DFT results

crystal, symmetry, theory, result
Sn3As2Se6, "P-3, no. 147", PBEsol, unit cell volume (11 atoms) 300.8 Å³
Mn3Li2S4, "I-42m, no. 121", PBE, unit cell volume (18 atoms) 352.8 Å³